Simulation summary

Ti4CrPd3 in P4/mmm by r2SCAN -> reflectivity at 450 nm 47 %, reflectivity at 550 nm 49 %, reflectivity at 633 nm 55 %, reflectivity at 650 nm 56 %
CaIrPtAl2 in P4/nmm by r2SCAN -> reflectivity at 450 nm 59 %, reflectivity at 550 nm 60 %, reflectivity at 633 nm 63 %, reflectivity at 650 nm 63 %